Computed values

compound  symmetry  case  functional  ratio of POP to total scattering rate for holes in the pristine crystal at T = 600 K [%]  1/τ_POP (holes, pure crystal, 600 K) [per ps]  electrical conductivity σ computed with AMSET for 10¹⁹ cm⁻³ hole doping at 600 K [S/cm]  S (AMSET, p = 10¹⁹ cm⁻³, T = 600 K) [uV/K]
BiSbTe3  R3m  temperature: 600, bands: hse06, carriers: holes, doping: 19  AMSET without the carriers' screening of phonons (r2SCAN's bands fitted to HSE06's, with spin-orbit coupling)  82  71.1  284  95